DFT results

r2SCAN+rVV10 run on a-Si0.63Ca0.37OxNy (N/(N+O) = 0.4) (remark: a learned potential made the glass) finished: amorphous limit of thermal conductivity (Cahill–Pohl) at room temperature = 1.2 W/m-K, Cahill–Pohl κ_min in the high-temperature limit = 1.4 W/m-K, longitudinal acoustic velocity = 6.81 km/s, S-wave velocity = 3.75 km/s
r2SCAN+rVV10 run on a-Si0.59Al0.41OxNy (N/(N+O) = 0.49) (remark: a learned potential made the glass) finished: amorphous limit of thermal conductivity (Cahill–Pohl) at room temperature = 1.4 W/m-K, Cahill–Pohl κ_min in the high-temperature limit = 2.0 W/m-K, longitudinal acoustic velocity = 8.54 km/s, S-wave velocity = 4.80 km/s
r2SCAN+rVV10 run on a-Sn0.66Zn0.34O1.66 (remark: a learned potential made the glass) finished: amorphous limit of thermal conductivity (Cahill–Pohl) at room temperature = 0.99 W/m-K, Cahill–Pohl κ_min in the high-temperature limit = 1.1 W/m-K, longitudinal acoustic velocity = 5.38 km/s, S-wave velocity = 2.76 km/s
r2SCAN+rVV10 run on a-C0.76H0.13Si0.11 (ρ = 2.675 g/cm³) (remark: a learned potential made the glass) finished: amorphous limit of thermal conductivity (Cahill–Pohl) at room temperature = 1.9 W/m-K, Cahill–Pohl κ_min in the high-temperature limit = 3.7 W/m-K, longitudinal acoustic velocity = 12.1 km/s, S-wave velocity = 6.97 km/s
r2SCAN+rVV10 run on a-Si0.73H0.27 (ρ = 2.068 g/cm³) (remark: a learned potential made the glass) finished: amorphous limit of thermal conductivity (Cahill–Pohl) at room temperature = 1.0 W/m-K, Cahill–Pohl κ_min in the high-temperature limit = 1.2 W/m-K, longitudinal acoustic velocity = 6.68 km/s, S-wave velocity = 3.81 km/s
r2SCAN+rVV10 run on amorphous In53Al21Zn16Sn10 oxide (remark: a learned potential made the glass) finished: amorphous limit of thermal conductivity (Cahill–Pohl) at room temperature = 0.97 W/m-K, Cahill–Pohl κ_min in the high-temperature limit = 1.1 W/m-K, longitudinal acoustic velocity = 5.25 km/s, S-wave velocity = 2.65 km/s
r2SCAN+rVV10 run on a-B0.78Si0.13H0.09 (ρ = 1.985 g/cm³) (remark: a learned potential made the glass) finished: amorphous limit of thermal conductivity (Cahill–Pohl) at room temperature = 1.7 W/m-K, Cahill–Pohl κ_min in the high-temperature limit = 2.6 W/m-K, longitudinal acoustic velocity = 9.76 km/s, S-wave velocity = 6.18 km/s
r2SCAN+rVV10 run on a-Al0.54Hf0.46OxNy (N/(N+O) = 0.17) (remark: a learned potential made the glass) finished: amorphous limit of thermal conductivity (Cahill–Pohl) at room temperature = 1.1 W/m-K, Cahill–Pohl κ_min in the high-temperature limit = 1.3 W/m-K, longitudinal acoustic velocity = 5.60 km/s, S-wave velocity = 3.09 km/s
r2SCAN+rVV10 run on a-SiOxNy (N/(N+O) = 0.52) (remark: a learned potential made the glass) finished: amorphous limit of thermal conductivity (Cahill–Pohl) at room temperature = 1.4 W/m-K, Cahill–Pohl κ_min in the high-temperature limit = 1.9 W/m-K, longitudinal acoustic velocity = 8.50 km/s, S-wave velocity = 4.91 km/s
r2SCAN+rVV10 run on a-SnO2-Al2O3-Ga2O3 (22.3 mol% Al2O3 and 21.6 mol% Ga2O3, balance SnO2) (remark: a learned potential made the glass) finished: amorphous limit of thermal conductivity (Cahill–Pohl) at room temperature = 1.1 W/m-K, Cahill–Pohl κ_min in the high-temperature limit = 1.3 W/m-K, longitudinal acoustic velocity = 5.90 km/s, S-wave velocity = 3.12 km/s
r2SCAN+rVV10 run on a-ZnO-WO3-GeO2 (20 mol% WO3 and 18 mol% GeO2, balance ZnO) (remark: a learned potential made the glass) finished: amorphous limit of thermal conductivity (Cahill–Pohl) at room temperature = 0.80 W/m-K, Cahill–Pohl κ_min in the high-temperature limit = 0.86 W/m-K, longitudinal acoustic velocity = 4.16 km/s, S-wave velocity = 2.14 km/s
r2SCAN+rVV10 run on a-In2O3-Al2O3-ZnO (33.3 mol% ZnO and 20 mol% Al2O3, balance In2O3) (remark: a learned potential made the glass) finished: amorphous limit of thermal conductivity (Cahill–Pohl) at room temperature = 0.99 W/m-K, Cahill–Pohl κ_min in the high-temperature limit = 1.1 W/m-K, longitudinal acoustic velocity = 5.41 km/s, S-wave velocity = 2.72 km/s
r2SCAN+rVV10 run on a-Ta2O5-TiO2-WO3 (34.2 mol% WO3 and 31.6 mol% Ta2O5, balance TiO2) (remark: a learned potential made the glass) finished: amorphous limit of thermal conductivity (Cahill–Pohl) at room temperature = 0.73 W/m-K, Cahill–Pohl κ_min in the high-temperature limit = 0.78 W/m-K, longitudinal acoustic velocity = 3.83 km/s, S-wave velocity = 2.19 km/s
r2SCAN+rVV10 run on a-SiO2-La2O3-MgO-K2O (12.8 mol% La2O3, 9.3 mol% MgO and 3.5 mol% K2O, balance SiO2) (remark: a learned potential made the glass) finished: amorphous limit of thermal conductivity (Cahill–Pohl) at room temperature = 0.92 W/m-K, Cahill–Pohl κ_min in the high-temperature limit = 1.0 W/m-K, longitudinal acoustic velocity = 5.17 km/s, S-wave velocity = 2.81 km/s
r2SCAN+rVV10 run on amorphous Zr53Si47 oxide (remark: a learned potential made the glass) finished: amorphous limit of thermal conductivity (Cahill–Pohl) at room temperature = 0.98 W/m-K, Cahill–Pohl κ_min in the high-temperature limit = 1.1 W/m-K, longitudinal acoustic velocity = 5.32 km/s, S-wave velocity = 2.98 km/s
r2SCAN+rVV10 run on a-Ge15In13Se72 (remark: a learned potential made the glass; its conductivities tend to be high) finished: amorphous limit of thermal conductivity (Cahill–Pohl) at room temperature = 0.27 W/m-K, Cahill–Pohl κ_min in the high-temperature limit = 0.28 W/m-K, longitudinal acoustic velocity = 2.30 km/s, S-wave velocity = 1.23 km/s
r2SCAN+rVV10 run on a-Si0.84Sr0.16OxNy (N/(N+O) = 0.74) (remark: a learned potential made the glass) finished: amorphous limit of thermal conductivity (Cahill–Pohl) at room temperature = 1.3 W/m-K, Cahill–Pohl κ_min in the high-temperature limit = 1.7 W/m-K, longitudinal acoustic velocity = 7.59 km/s, S-wave velocity = 4.36 km/s
r2SCAN+rVV10 run on a-Al0.6Si0.4OxNy (N/(N+O) = 0.27) (remark: a learned potential made the glass) finished: amorphous limit of thermal conductivity (Cahill–Pohl) at room temperature = 1.4 W/m-K, Cahill–Pohl κ_min in the high-temperature limit = 1.9 W/m-K, longitudinal acoustic velocity = 8.12 km/s, S-wave velocity = 4.57 km/s
r2SCAN+rVV10 run on amorphous Ge33S67 (remark: a learned potential made the glass; its conductivities tend to be high) finished: amorphous limit of thermal conductivity (Cahill–Pohl) at room temperature = 0.34 W/m-K, Cahill–Pohl κ_min in the high-temperature limit = 0.34 W/m-K, longitudinal acoustic velocity = 2.73 km/s, S-wave velocity = 1.49 km/s
r2SCAN+rVV10 run on a-Ge48Se18Te34 (remark: a learned potential made the glass; its conductivities tend to be high) finished: amorphous limit of thermal conductivity (Cahill–Pohl) at room temperature = 0.31 W/m-K, Cahill–Pohl κ_min in the high-temperature limit = 0.32 W/m-K, longitudinal acoustic velocity = 2.61 km/s, S-wave velocity = 1.43 km/s
r2SCAN+rVV10 run on amorphous Hf52Zr24Ta15Al9 oxide (remark: a learned potential made the glass) finished: amorphous limit of thermal conductivity (Cahill–Pohl) at room temperature = 0.97 W/m-K, Cahill–Pohl κ_min in the high-temperature limit = 1.1 W/m-K, longitudinal acoustic velocity = 5.02 km/s, S-wave velocity = 2.68 km/s
r2SCAN+rVV10 run on a-Zr0.81Ti0.19O2 (remark: a learned potential made the glass) finished: amorphous limit of thermal conductivity (Cahill–Pohl) at room temperature = 1.1 W/m-K, Cahill–Pohl κ_min in the high-temperature limit = 1.3 W/m-K, longitudinal acoustic velocity = 5.94 km/s, S-wave velocity = 3.09 km/s
r2SCAN+rVV10 run on a-Sb9Si15Te76 (remark: a learned potential made the glass; its conductivities tend to be high) finished: amorphous limit of thermal conductivity (Cahill–Pohl) at room temperature = 0.22 W/m-K, Cahill–Pohl κ_min in the high-temperature limit = 0.22 W/m-K, longitudinal acoustic velocity = 2.12 km/s, S-wave velocity = 1.15 km/s